{"compound": "zircon ScVO₄", "system": "electrons in the conduction band", "method": "PBEsol on HSE06 bands", "drift mobility μ_d at T = 300 K [cm²/(V s)]": 30, "weighted mobility μ_w at 300 K [cm²/(V s)]": 34, "D(300 K) [cm²/s]": 0.78, "carrier momentum relaxation time τ_m at T = 300 K [fs]": 19, "percent of resistivity from LA and TA phonons (rounded to the nearest 5%)": 0.00, "conductivity effective mass at 300 K [m_0]": 1.1}
{"compound": "Mg2Si", "space_group": "Fm-3m", "system": "electrons", "method": "PBEsol on HSE06 bands", "remark": "The power factor isn't converged with the carriers' mesh of wavevectors", "drift mobility μ_d at T = 300 K [cm²/(V s)]": 650, "weighted mobility μ_w at 300 K [cm²/(V s)]": 290, "D(300 K) [cm²/s]": 17, "carrier momentum relaxation time τ_m at T = 300 K [fs]": 100, "percent of resistivity from LA and TA phonons (rounded to the nearest 5%)": 5, "conductivity effective mass at 300 K [m_0]": 0.28}
{"compound": "C", "space_group": "Fd-3m", "system": "electrons", "method": "PBEsol on HSE06 bands", "remark": "The power factor isn't converged with the carriers' mesh of wavevectors", "drift mobility μ_d at T = 300 K [cm²/(V s)]": 2700, "weighted mobility μ_w at 300 K [cm²/(V s)]": 5500, "D(300 K) [cm²/s]": 70, "carrier momentum relaxation time τ_m at T = 300 K [fs]": 580, "percent of resistivity from LA and TA phonons (rounded to the nearest 5%)": 70, "conductivity effective mass at 300 K [m_0]": 0.38}
{"compound": "orthorhombic MgSiN₂", "system": "hole transport", "method": "PBEsol on HSE06 bands", "carrier drift mobility in the a direction at 300 K [cm²/(V s)]": 18, "b-axis drift mobility (300 K) [cm²/(V s)]": 24, "drift mobility along the c axis at 300 K [cm²/(V s)]": 31}
{"compound": "ilmenite-type ZnGeO₃", "system": "electrons in the conduction band", "method": "PBEsol on HSE06 bands", "carrier drift mobility in the a direction at 300 K [cm²/(V s)]": 290, "drift mobility along the c axis at 300 K [cm²/(V s)]": 210}
{"compound": "zincblende MgS", "system": "electrons in the conduction band", "method": "PBEsol on HSE06 bands", "drift mobility μ_d at T = 300 K [cm²/(V s)]": 230, "weighted mobility μ_w at 300 K [cm²/(V s)]": 31, "D(300 K) [cm²/s]": 5.9, "carrier momentum relaxation time τ_m at T = 300 K [fs]": 36, "percent of resistivity from LA and TA phonons (rounded to the nearest 5%)": 15, "conductivity effective mass at 300 K [m_0]": 0.28}